Calculated properties

- SnS2 (P-3m1): DFT (PBE) net moment 0.00 μB/formula unit
- Sc24In7AsS48 (R3): r2SCANh net moment 0.00 μB/formula unit